Simulation summary

compound	symmetry	case	theory	remark	vacuum work function [eV]
hexagonal AuMg3	#194	(0001)-oriented surface, Mg termination above MgAu	r2SCAN	-	3.29
monoclinic C2Ti2V	#12	(001)-oriented surface, V termination above TiC	r2SCAN	-	3.34
tetragonal GeInMg2Sr	#107	(101)-oriented surface, Mg termination above In	r2SCAN	-	3.53
tetragonal Ga4Ni3RhY2	#115	(001)-oriented surface, Y termination above Ga	r2SCAN	-	2.72
LaZn3Al	I4mm	(100) surface, 4.3 Å film	vdW-DF-cx	-	3.14
ScFe2Si2	I4/mmm	(001) surface	r2SCAN	-	3.26
monoclinic In2Nb5	#12	(100)-oriented surface, t_film = 9.9 Å	GAM	-	3.63
B2 CoGa	-	(110)-oriented surface, NM calculation	r2SCAN	-	4.92
rhombohedral AsP	#166	free-standing 2D crystal, 3 layers thick	BEEF-vdW	doubtful	4.13
Sc2Cr3Si4	P41212	(001) surface, ending in Cr over Sc	r2SCAN	-	3.71
layered LiMoO2	R-3m	(10-10) surface, 6.4 Å film	PBEsol	-	3.97
U2Ir3Zn	P63/mmc	(11-22) surface	r2SCAN	-	3.71
HfTi3N	Pmn21	(100) surface, ending in 2 Ti over HfTiN	r2SCAN	-	3.36
MgCu2-type BaPt2	-	(100)-oriented surface, 2 Pt termination above Ba	r2SCAN	-	3.77
cubic MnRhRuTa	#216	(110)-oriented surface, MnRhRuTa termination above MnRhRuTa	r2SCAN	-	4.65
LaCo5P3	Cmcm	(001) surface, ending in LaP over Co	r2SCAN	-	2.74
Mn2Nb Laves phase	-	(0001)-oriented surface, 3 Mn termination above Nb	r2SCAN	-	4.25
YCoC	P42/mmc	(001) surface, ending in CoC over Y	r2SCAN	-	5.24
tetragonal BaPdSi3	#107	(101)-oriented surface, a half-occupied layer of Ba termination above Si and Si	r2SCAN	-	2.39
Hf4AlC2Te	P-6m2	(11-20) surface, 8.4 Å film	HSE06	-	3.62
monoclinic Cu2Pd2Sn	#12	(110)-oriented surface, t_film = 10.1 Å	HSE06	-	4.37
EuZnSi	P63/mmc	(10-12) surface	r2SCAN	-	3.56
rhombohedral O2SnV	#166	(0001)-oriented surface, a half-occupied layer of Sn termination above O	r2SCAN	-	3.69
tetragonal AuCaSi2Zn	#119	(112)-oriented surface, Si termination above CaAuZn	r2SCAN	-	4.37
triclinic BaO16V8	#2	(001)-oriented surface, 2 O termination above 2 O and 2 V	r2SCAN	-	5.85
rock-salt ZrS	Fm-3m	(100) surface	r2SCAN	-	3.22
Nb2Co21B6	Fm-3m	(100) surface, ending in B over 2 Nb	r2SCAN	-	3.55
Mg2Pd4Sc3	-	(0001)-oriented slab, roughly 9 angstroms thick, using the ordered phase's crystallographic axes, outermost scandium atoms replaced by yttrium	HSE06	-	2.62
triclinic O24TiV15	#1	(010)-oriented surface, 2 O termination above 2 V, 2 O, 2 V, 2 O, 2 O, 2 V, 2 O, 2 V, 2 O, 2 O, 2 V, 2 O, 2 V, 2 O, 2 O and TiV	r2SCAN	-	4.29
orthorhombic K2PdS2	#71	(100)-oriented surface, t_film = 9.0 Å	LDA	-	3.07
tetragonal Co2Th	#141	(105)-oriented surface	r2SCAN	-	3.54
Ba3Sn2	P43212	(100) surface, 6.5 Å film	PBEsol	-	2.47